NaCaBe2(BO3)2F in Cc was studied in r2SCAN, where its electrons per atom (filled shells, B 2p) equals 1.1, its band centre from the valence band top (filled shells, B 2p) equals -4.07 eV, its electrons per atom (filled shells, O 2p) equals 5.0, its band centre from the valence band top (filled shells, O 2p) equals -2.40 eV, its electrons per atom (filled shells, F 2p) equals 5.6 and its band centre from the valence band top (filled shells, F 2p) equals -4.27 eV.

Within r2SCAN, ZnAg2Mg3Y3 in P-62m is found to have an electrons per atom (filled shells, Y 4d) of 2.3, a band centre from the Fermi level (filled shells, Y 4d) of -1.54 eV, an electrons per atom (filled shells, Ag 4d) of 9.7, a band centre from the Fermi level (filled shells, Ag 4d) of -5.32 eV, an electrons per atom (filled shells, Zn 3d) of 10 and a band centre from the Fermi level (filled shells, Zn 3d) of -7.41 eV.

Au2MgCaBa in I-4m2 was studied in r2SCAN, where its electrons per atom (filled shells, Ba 5p) equals 6.0, its band centre from the Fermi level (filled shells, Ba 5p) equals -14.18 eV, its electrons per atom (filled shells, Au 5d) equals 9.8 and its band centre from the Fermi level (filled shells, Au 5d) equals -4.80 eV.

Within r2SCAN+rVV10, In3AgSe5 in P1 is found to have an electrons per atom (filled shells, Ag 4d) of 9.8, a band centre from the valence band top (filled shells, Ag 4d) of -3.00 eV, an electrons per atom (filled shells, In 5s) of 1.0, a band centre from the valence band top (filled shells, In 5s) of -6.07 eV, an electrons per atom (filled shells, In 5p) of 1.6 and an electrons per atom (filled shells, Se 4p) of 4.5.

ZnCdKCl5 in C2/c was studied in r2SCAN+rVV10, where its electrons per atom (filled shells, K 3p) equals 6.0, its band centre from the valence band top (filled shells, K 3p) equals -11.11 eV, its electrons per atom (filled shells, Cd 4d) equals 10, its band centre from the valence band top (filled shells, Cd 4d) equals -6.43 eV, its electrons per atom (filled shells, Zn 3d) equals 10 and its band centre from the valence band top (filled shells, Zn 3d) equals -4.82 eV.

Na6Mn2V4O15 in P2/c was studied in r2SCAN+U, where its electrons per atom (filled shells, Mn 3d) equals 5.1, its band centre from the valence band top (filled shells, Mn 3d) equals -2.33 eV, its electrons per atom (filled shells, V 3d) equals 3.0, its band centre from the valence band top (filled shells, V 3d) equals -4.37 eV, its electrons per atom (filled shells, O 2p) equals 4.9 and its band centre from the valence band top (filled shells, O 2p) equals -3.36 eV.

Within r2SCAN, Ga5Rh6Cr in Cmmm is found to have an electrons per atom (filled shells, Cr 3d) of 4.9, a band centre from the Fermi level (filled shells, Cr 3d) of -1.94 eV, an electrons per atom (filled shells, Rh 4d) of 8.4, a band centre from the Fermi level (filled shells, Rh 4d) of -3.04 eV, an electrons per atom (filled shells, Ga 4s) of 1.0 and a band centre from the Fermi level (filled shells, Ga 4s) of -7.99 eV.

ScAu3Zn2 in P-3m1 was studied in r2SCAN, where its electrons per atom (filled shells, Sc 3d) equals 2.0, its band centre from the Fermi level (filled shells, Sc 3d) equals -2.67 eV, its electrons per atom (filled shells, Au 5d) equals 9.7, its band centre from the Fermi level (filled shells, Au 5d) equals -5.09 eV, its electrons per atom (filled shells, Zn 3d) equals 10 and its band centre from the Fermi level (filled shells, Zn 3d) equals -7.74 eV.